formula & space group & method & result \\
\hline
BaPdAu2In4 & R-3m & r2SCAN meta-GGA & Pd–In nearest-neighbor distance 2.72 angstrom; Au–In nearest-neighbor distance 2.74 angstrom; Ba–Au nearest-neighbor distance 3.45 angstrom \\
triclinic V$_{4}$W$_{2}$Al$_{3}$ & P-1 & r2SCAN meta-GGA & nearest-neighbour V–V distance 2.58 angstrom; V–Al nearest-neighbor distance 2.60 angstrom; V–W nearest-neighbor distance 2.62 angstrom; nearest-neighbour Al–Al distance 2.64 angstrom \\
tetragonal Ag$_{3}$Au$_{12}$Al & P4/mmm & r2SCAN meta-GGA & Au–Al nearest-neighbor distance 2.84 angstrom; nearest-neighbour Au–Au distance 2.84 angstrom; Ag–Au nearest-neighbor distance 2.90 angstrom \\
Sc8MgNi2 & C2/m & r2SCAN meta-GGA & Sc–Ni nearest-neighbor distance 2.56 angstrom; Sc–Mg nearest-neighbor distance 3.17 angstrom; nearest-neighbour Sc–Sc distance 3.21 angstrom \\
hexagonal Sr$_{2}$Au$_{3}$Ga$_{6}$ & P-62m & r2SCAN meta-GGA & nearest-neighbour Ga–Ga distance 2.57 angstrom; Au–Ga nearest-neighbor distance 2.59 angstrom; Sr–Au nearest-neighbor distance 3.32 angstrom \\
orthorhombic K$_{2}$Pu$_{2}$F$_{7}$ & Cmmm & r2SCAN meta-GGA & Pu–F nearest-neighbor distance 2.38 angstrom; K–F nearest-neighbor distance 2.55 angstrom \\
SrPtGe2Si & I4mm & r2SCAN meta-GGA & Pt–Si nearest-neighbor distance 2.37 angstrom; Pt–Ge nearest-neighbor distance 2.53 angstrom; Sr–Ge nearest-neighbor distance 3.30 angstrom \\
tetragonal Rb$_{2}$CuBrF$_{6}$ & I4/mmm & r2SCAN meta-GGA & Cu–F nearest-neighbor distance 1.78 angstrom; Br–F nearest-neighbor distance 1.96 angstrom; Rb–F nearest-neighbor distance 3.19 angstrom \\